Simulation summary

formula & space group & method & result \\
\hline
C6H5Cl2NaO4S & P21/c, no. 14 & r2SCAN+rVV10 & volume of the conventional unit cell (76 atoms) 940.9 Å³ \\
MgZnGe2O6 & R3 & SevenNet-l3i5 (machine-learned potential) & cell volume (hexagonal axes) 306.7 Å³; number of formula units Z 3 \\
Na3AlSb2 & Ibam, no. 72 & r2SCAN+rVV10 & cell volume V (24 atoms) 661.0 Å³ \\
HfSiGe2O8 & Cmmm, no. 65 & LDA & cell volume 230.1 Å³; number of formula units Z 2 \\
Ga2Al2B3P7 & I-4m2, no. 119 & r2SCAN+D3(BJ)-ATM & unit cell volume (Z = 2) 454.8 Å³ \\
KAt & Pm-3m & r²SCAN & volume of the unit cell 86.00 Å³; number of formula units Z 1 \\
RbZn4As3 & P4/mmm, no. 123 & HSE06 & unit cell volume (Z = 1) 183.5 Å³ \\
Ti2Ir5Mn & Amm2, no. 38 & r²SCAN & unit cell volume (Z = 2) 230.4 Å³ \\
YGaTeO6 & P21, no. 4 & r²SCAN & volume of the unit cell (18 atoms) 216.4 Å³ \\
Zr4Al11Si & Pmmm, no. 47 & r²SCAN & cell volume V (Z = 1) 272.3 Å³ \\
Rb2HfClBr5 & I4mm & PET-MAD-S 1.6 (machine-learned potential) & volume of the unit cell 600.8 Å³; number of formula units Z 2 \\
Si3Ge2Sn & I-4m2, no. 119 & OFR2 & cell volume V (Z = 2) 273.7 Å³ \\
Ni3PdC & Pm-3m, no. 221 & N12 & unit cell volume 52.74 Å³; number of formula units Z 1 \\
KCdSb & P63/mmc & TM & unit cell volume 195.6 Å³; number of formula units Z 2 \\
Tm2PdPtBi2 & P-4m2, no. 115 & r²SCAN & unit cell volume (6 atoms) 149.5 Å³; volume per atom 24.92 Å³ \\
ordered Ba0.5Sr0.5TeO3 & Pm, no. 6 & WC & conventional cell volume 171.8 Å³; number of atoms in the cell 10; volume per atom 17.18 Å³ \\
Hg2Be4SeTe5 & P3m1, no. 156 & PBEsol & unit cell volume 300.6 Å³; number of formula units Z 1 \\
MnFe2Co & F-43m & r²SCAN & unit cell volume (Z = 4) 191.7 Å³ \\
MgGeN2 & R-3m & PBEsol & volume of the conventional unit cell (hexagonal axes, 12 atoms) 113.7 Å³; volume per atom 9.472 Å³ \\
cubic barium zirconium oxide & Pm-3m, no. 221 & r2SCANh & volume of the unit cell 73.90 Å³; number of formula units Z 1 \\
hafnium vanadate (HfV2O7) & P63/mmc, no. 194 & r²SCAN & unit cell volume 391.8 Å³; number of atoms in the cell 20 \\
Li2BiInS4 & C2/c, no. 15 & r²SCAN & unit cell volume 1309 Å³; number of atoms in the cell 64; volume per atom 20.46 Å³ \\
Zr2FePt3 & R-3m, no. 166 & EAM (force field) & cell volume (hexagonal axes) 301.0 Å³; number of atoms in the cell 18 \\
CuSc5S8 & F-43m, no. 216 & r²SCAN & volume of the conventional unit cell (56 atoms) 1183 Å³; volume per atom 21.13 Å³ \\
YbCd7Al4As4S8 & R3m, no. 160 & r2SCAN+rVV10 & unit cell volume (hexagonal axes) 1758 Å³; number of formula units Z 3; volume per atom 24.41 Å³ \\
KF & Fm-3m & SevenNet-0 (machine-learned potential) & volume of the conventional unit cell 159.4 Å³; number of formula units Z 4 \\
TaWSe3Te & P3m1, no. 156 & rVV10 & cell volume V 140.2 Å³; number of atoms in the cell 6; volume per atom 23.36 Å³ \\
WRuIr6 & P4/mmm, no. 123 & r²SCAN & cell volume V (8 atoms) 114.2 Å³ \\
Hf3TaN4 & R-3m, no. 166 & PBE & conventional cell volume (hexagonal axes) 274.9 Å³; number of atoms in the cell 24 \\
Ta3Co & Pm-3n & r²SCAN & unit cell volume (8 atoms) 129.3 Å³ \\
ScNbNi6 & Pmm2 & r²SCAN & unit cell volume 98.08 Å³; number of formula units Z 1; volume per atom 12.26 Å³ \\
MgGa2S3Se & P1, no. 1 & LDA & volume of the unit cell (7 atoms) 152.9 Å³ \\